DFT results

At the r²SCAN level, monoclinic Cu₃Y₂Zn (Cm, #8) shows a hull distance of 6 meV per atom, a cohesive energy per atom of 3.86 eV/atom, an electronic DOS g(EF) of 0.64 per eV per atom, a band-structure Sommerfeld coefficient γ_band of 9.00 mJ/(mol K²) and a ρ of 6.65 g cm⁻³. At the r²SCAN level, cubic NbRhRuSc (F4̄3m, #216) shows a hull distance of 104 meV per atom, a cohesive energy per atom of 6.14 eV/atom, an electronic DOS g(EF) of 0.77 per eV per atom, a band-structure Sommerfeld coefficient γ_band of 7.24 mJ/(mol K²) and a ρ of 8.83 g cm⁻³. At the r²SCAN level, monoclinic CuLa₄O₇ (C2/m, #12) shows an equilibrium volume at 300 K of 15.38 Å^3/atom, a crystal density (300 K) of 6.58 g cm⁻³, a static bulk modulus B0 of 123 GPa, a bulk modulus (0 K) of 120 GPa, a bulk modulus (300 K) of 116 GPa and a heat capacity Cp at 300 K of 262 J/(mol K). According to r2SCAN+rVV10, hexagonal MoTe₄W (P6̄m2, #187) has a vibrational entropy S_vib at T = 50 K of 25.8 J/(mol K), a vibrational entropy S_vib at T = 100 K of 78.0 J/(mol K), a vibrational entropy S_vib at T = 200 K of 160.8 J/(mol K), a vibrational entropy S_vib at T = 298 K of 216.0 J/(mol K), a vibrational entropy S_vib at T = 600 K of 318.0 J/(mol K) and a vibrational entropy S_vib at T = 1000 K of 393.6 J/(mol K). According to r²SCAN, Ti4NiAl11 (P4mm) has a hull distance of 58 meV per atom, a cohesive energy per atom of 4.36 eV/atom, an electronic DOS g(EF) of 0.32 per eV per atom, a band-structure Sommerfeld coefficient γ_band of 12.3 mJ/(mol K²) and a ρ of 3.73 g cm⁻³. According to r²SCAN, orthorhombic Au₂CaMg₅ (Immm, #71) has a hull distance of 36 meV per atom, a cohesive energy per atom of 2.63 eV/atom, an electronic DOS g(EF) of 0.43 per eV per atom, a band-structure Sommerfeld coefficient γ_band of 8.16 mJ/(mol K²), a ρ of 5.09 g cm⁻³ and a SOC-corrected formation energy of -0.458 eV/atom. At the PET-OMAD-S (machine-learned potential) level, tetragonal zircon BiO₄V shows an entropy at 298.15 K of 145.92 J/(mol K). According to r²SCAN, Mg2PdF8 (C2/m) has a CV at 50 K of 30 J/(mol K), a CV at 100 K of 90 J/(mol K), a CV at 200 K of 178 J/(mol K), a CV at 298 K of 220 J/(mol K), a CV at 600 K of 258 J/(mol K) and a CV at 1000 K of 268 J/(mol K).